Computed values

Crystal & Space group & Theory & Result \\
\hline
rhombohedral ordered Sc₀.₄In₀.₂Al₀.₄N & No. 160 & r2SCAN0 & unit cell volume (hexagonal axes) 306.8 Å³; number of atoms in the cell 30; volume per atom 10.23 Å³ \\
LaSc & Pmma & PET-OMat-S (machine-learned potential) & volume of the unit cell (Z = 2) 123.3 Å³ \\
Be3O(CN2)2 & I-4m2 & r2SCAN meta-GGA & cell volume V 175.0 Å³; number of formula units Z 2 \\
ZrAgZn & P-6m2 & PET-OMAD-S (machine-learned potential) & unit cell volume (Z = 1) 51.61 Å³; volume per atom 17.20 Å³ \\
monoclinic Eu₃Zn₆Al₃SiGe₂ & No. 5 & DFT (PBEsol) & volume of the conventional unit cell (Z = 2) 551.3 Å³ \\
monoclinic CSi₃ & No. 12 & PET-MAD-S 1.6 (machine-learned potential) & cell volume V 248.7 Å³; number of atoms in the cell 16 \\
orthorhombic CaIrO₃F & No. 29 & r2SCAN meta-GGA & unit cell volume (Z = 4) 295.0 Å³; volume per atom 12.29 Å³ \\
CsCaLaBr6 & P312 & r2SCAN meta-GGA & unit cell volume 397.2 Å³; number of atoms in the cell 9 \\
monoclinic Mo₃Al₂Si₄ & No. 5 & PET-MAD-S 1.6 (machine-learned potential) & conventional cell volume 249.0 Å³; number of atoms in the cell 18 \\
monoclinic Mg₂MnAl₂V₃O₂(PO₄)₄(OH)F & No. 6 & r2SCAN+U & cell volume (Z = 1) 393.7 Å³ \\
monoclinic NaLiO₂ & No. 8 & HSE06 hybrid DFT & unit cell volume 82.15 Å³; number of formula units Z 2 \\
MnGa4 & Im-3m & vdW-DF3-opt2 & unit cell volume 172.6 Å³; number of atoms in the cell 10 \\
hexagonal Ru₅Ni & No. 187 & r2SCAN+rVV10 & conventional cell volume 77.92 Å³; number of formula units Z 1; volume per atom 12.99 Å³ \\
trigonal Mg₄Ti₂Ta₃N₉ & No. 164 & r2SCAN meta-GGA & unit-cell volume (Z = 1) 182.5 Å³ \\
orthorhombic HfNiRu₅Zn & No. 38 & r2SCAN meta-GGA & volume of the conventional unit cell (16 atoms) 224.7 Å³ \\
hexagonal V₂Fe₃Ge & No. 194 & r2SCAN meta-GGA & volume of the conventional unit cell (12 atoms) 154.9 Å³; volume per atom 12.91 Å³ \\
monoclinic ordered PbS₀.₅Se₀.₅ & No. 10 & PET-OMat-S (machine-learned potential) & unit cell volume 342.4 Å³; number of atoms in the cell 12 \\
ZrGe2N4 & I-42d & PET-MAD-S 1.6 (machine-learned potential) & cell volume V 326.9 Å³; number of formula units Z 4 \\
triclinic CuIrF₆ & No. 2 & r2SCAN meta-GGA & cell volume 97.20 Å³; number of atoms in the cell 8; volume per atom 12.15 Å³ \\
TlTeS & P1 & MACE-MPA-0 (machine-learned potential) & unit cell volume 199.9 Å³; number of formula units Z 2 \\
monoclinic AlHF₂ & No. 15 & r2SCAN meta-GGA & unit cell volume (Z = 4) 162.4 Å³; volume per atom 10.15 Å³ \\
tetragonal ordered Mg₀.₂Zn₀.₈S₀.₆Te₀.₄ & No. 119 & vdW-DF3-opt1 & unit cell volume (20 atoms) 467.6 Å³ \\
tetragonal AgKMnTe₂ & No. 119 & DFT (PBEsol) & unit cell volume (Z = 2) 280.0 Å³ \\
orthorhombic SrIrIn₄ & No. 51 & r2SCAN meta-GGA & volume of the unit cell 290.4 Å³; number of formula units Z 2 \\